Calculated properties

Crystal	Space group	Functional	Result
Tl2CuBr3Cl	Immm, no. 71	r2SCAN+rVV10	unit cell volume 394.4 Å³; number of formula units Z 2
SrIr2Si2	I4/mmm, no. 139	DFT (r2SCAN)	unit cell volume (10 atoms) 178.3 Å³; volume per atom 17.83 Å³
HfCo3B2	R-3m	DFT (r2SCAN)	unit cell volume (hexagonal axes, Z = 9) 535.7 Å³
Au2CuSn3	Cm, no. 8	DFT (PBEsol)	unit cell volume (24 atoms) 507.3 Å³
calcium carbonate (CaCO3)	C2/m, no. 12	DFT (r2SCAN)	unit cell volume 236.6 Å³; number of formula units Z 4; volume per atom 11.83 Å³
Ta3Al3C5	Cm, no. 8	RPBE	unit cell volume (Z = 2) 254.1 Å³
AgHg2InSe4	Ama2, no. 40	DFT (PBEsol)	unit cell volume 900.7 Å³; number of atoms in the cell 32
CuHg2Te3	Imm2, no. 44	r2SCAN+rVV10	unit cell volume (Z = 2) 368.2 Å³; volume per atom 30.68 Å³
TaWB	P4/mbm	MACE-MPA-0 (machine-learned potential)	unit cell volume (12 atoms) 155.9 Å³
Dy3SnC	Pm-3m, no. 221	DFT (r2SCAN)	unit cell volume (Z = 1) 115.5 Å³; volume per atom 23.10 Å³
Ta2SiGe	P2/m, no. 10	N12	unit cell volume 63.44 Å³; number of atoms in the cell 4
Zn2SnSe3S	Cm, no. 8	PET-OMat-S (machine-learned potential)	unit cell volume (Z = 2) 363.1 Å³; volume per atom 25.94 Å³
Sr2RuH6	Fm-3m	r2SCAN+D3(BJ)	unit cell volume (Z = 4) 428.9 Å³
Ga2O2ClBr	Pmm2, no. 25	rev-vdW-DF2	unit cell volume 102.7 Å³; number of formula units Z 1
SnGeSb4Te8	C2/m	vdW-DF-cx	unit cell volume (28 atoms) 893.1 Å³
SnGeSe2	R-3m, no. 166	DFT (r2SCAN)	unit cell volume (hexagonal axes, 24 atoms) 591.1 Å³
vanadium(III) chloride (VCl3)	R-3, no. 148	vdW-DF-cx	unit cell volume (hexagonal axes) 529.7 Å³; number of formula units Z 6
K3Mg2H7	I4/mmm	DFT (r2SCAN)	unit cell volume 344.4 Å³; number of formula units Z 2
PdIn	P3m1, no. 156	DFT (PBEsol)	unit cell volume 75.11 Å³; number of formula units Z 2
Zr3Zn2In	P4/mmm, no. 123	MACE-MPA-0 (machine-learned potential)	unit cell volume (Z = 1) 118.9 Å³; volume per atom 19.81 Å³
Sr2Au3In4Ga	P-4m2, no. 115	DFT (r2SCAN)	unit cell volume (Z = 1) 248.9 Å³
HfCdGa2	P4/mmm, no. 123	DFT (r2SCAN)	unit cell volume 71.56 Å³; number of atoms in the cell 4
Y2ScGaN4	Pmmm, no. 47	r2SCAN+SOC	unit cell volume 102.6 Å³; number of formula units Z 1; volume per atom 12.82 Å³
SrCo3O4	P4/mmm, no. 123	DFT (PBEsol)	unit cell volume 101.4 Å³; number of atoms in the cell 8